First-principles data

With GGA-PBEsol, we obtain for tetragonal TaNi₃ (space group I4/mmm, no. 139) (on the lattice of TaGa3) a theoretical band-gap energy of 0.00 eV.